First-principles data

## tetragonal Fr4S4V in P42/nmc
r2SCAN+rVV10 results
unit-cell volume: 675.0 Å³
number of atoms in the cell: 18

## trigonal AsIS in P3m1
HSE06+D3 results
unit cell volume (3 atoms): 80.87 Å³
volume per atom: 26.96 Å³

## tetragonal GaRu2Sc3 in P4/mmm
HISS results
cell volume (Z = 1): 102.1 Å³
volume per atom: 17.02 Å³

## β-tin Si in I41/amd
r2SCAN+rVV10 results
volume of the unit cell: 60.69 Å³
number of atoms in the cell: 4
volume per atom: 15.17 Å³

## triclinic H4Li4O10SSe in P1
GGA-PBEsol results
volume of the conventional unit cell: 214.0 Å³
number of atoms in the cell: 20
volume per atom: 10.70 Å³

## tetragonal Hf3O8Sn in P4/mmm
MACE-MPA-0 (machine-learned potential) results
unit cell volume (Z = 1): 131.4 Å³

## monoclinic Cd4Cs2KP4Rb in C2/m
HSE results
cell volume V: 748.6 Å³
number of formula units Z: 2
volume per atom: 31.19 Å³

## tetragonal Cd2Pb3S5 in I4/mmm
HSE results
cell volume V: 485.6 Å³
number of formula units Z: 2

## monoclinic Br8KPu2Tl in P2/m
r2SCAN+rVV10 results
cell volume V (12 atoms): 448.4 Å³
volume per atom: 37.37 Å³

## orthorhombic CdP12PbSb2 in Pnma
r²SCAN results
unit-cell volume (Z = 4): 1562 Å³

## rhombohedral Al2Cd3Se6 in R3
r2SCAN+rVV10 results
unit cell volume (hexagonal axes): 895.3 Å³
number of formula units Z: 3

## Ca3RuFe2O9 in P4/mmm
r²SCAN results
remark: doubtful
unit-cell volume: 167.1 Å³
number of formula units Z: 1